With DFT (r2SCAN), we obtain for Ruddlesden–Popper Sr3Ti2O7 (I4/mmm) a density of 5.05 g/cm³ and an energy above competing phases of -2 meV/atom.
With DFT (r2SCAN), we obtain for bismuth tantalate (C2/c, No. 15) a net magnetic moment of 0.00 μB per atom.
With DFT (r2SCAN), we obtain for Sr2ZnF6 (I4/mmm, No. 139) a density of 4.80 g/cm³, an energy above competing phases of 74 meV/atom and a cohesive energy of 4.76 eV/atom.
With SCAN, we obtain for CrAlO2Cl2 (Pmm2) (+3% uniaxial strain along [010]) a largest spin moment on one atom of 2.732 μB.
Calculations on HfTaC2 (Cm, No. 8) with DFT (r2SCAN) yield a lattice constant a of 16.69 Å, a lattice constant b of 3.212 Å, a lattice constant c of 5.565 Å and a β of the conventional cell of 109.4 °.
Calculations on SnMoSe4 (I-4, No. 82) with DFT-PBEsol (remark: without LO-TO splitting) yield a highest zone-center phonon frequency of 320 cm⁻¹.
With DFT (r2SCAN), we obtain for Sr3Sc2Ge3O12 garnet a formation energy of -2.90 eV per atom.
Calculations on RuNi2Si6 (Immm, No. 71) with PET-OMat-S (machine-learned potential) yield a bulk modulus of 159 GPa.
Calculations on TiVPb3 (Cmce, No. 64) with DFT-PBE yield a lattice constant a of 6.171 Å, a lattice constant b of 20.68 Å and a lattice constant c of 7.097 Å.
Calculations on ThFeCoAs2 (P4/nmm, No. 129) with DFT (r2SCAN) yield a net magnetic moment of 0.00 μB per atom.
With DFT (r2SCAN), we obtain for CaAlSnN3 (R3m) a computed band gap of 2.76 eV.
Calculations on Li5Pd6In5 (C2/m, No. 12) with r2SCAN+rVV10 yield a volume of 16.1 Å³ per atom.
Calculations on beta-antimony tetroxide with the Bethe-Salpeter equation (on r2SCAN's bands) yield a binding energy of the lowest singlet exciton by the Bethe-Salpeter equation of 0.339 eV and a separation of the lowest singlet from the first that isn't dark of 0.000 meV.
Calculations on AuPS4 (I-4, No. 82) with optB86b-vdW yield a formation energy of -0.04 eV per atom.
With linear response in r2SCAN, we obtain for Th2Tl (I4/mcm, No. 140) an electron-phonon coupling λ in r2SCAN of 0.45.
Calculations on LiInSi2O6 clinopyroxene with the RPA on formation and cohesion (on PBEsol's orbitals) yield a cohesive energy by the RPA of 5.32 eV per atom.
Calculations on KRuO3 (P63/mmc) with DFT (r2SCAN) yield a density of 4.97 g/cm³ and a cohesive energy of 4.55 eV/atom.
Calculations on Li2ZnSi (P6_3/mmc, No. 194) with r2SCAN+rVV10, from the optical spectrum yield a plasma energy of the free electrons of 3.02 eV.
Calculations on NiPtCu2 (I4/mmm) with optB88-vdW yield a computed band gap of 0.00 eV.
With DFT (r2SCAN), we obtain for a (001) film of InI (about 12 Å thick, with Tl for the outermost In) an electron affinity of 3.28 eV.
With r2SCAN+rVV10, we obtain for NiFeP2S6 (C2, No. 5) a largest atomic moment of 3.38 μB, a magnetisation of 0.00 T and a lead of parallel spins over the best other order of -46 meV per magnetic atom.
With DFT-PBE, we obtain for the (100) TiVO4 surface (Cmmm, No. 65) (6.4 Å film) a largest spin moment on one atom of 0.949 μB.
With DFT (r2SCAN), we obtain for KTeOF3 (P4_2/n, No. 86) a shear modulus of 13 GPa and a Young's modulus of 33 GPa.
Calculations on KBiHf2O6 (Pmm2) (at 2.5 GPa) with HSE06@PBE yield a computed smallest direct gap of 5.080 eV.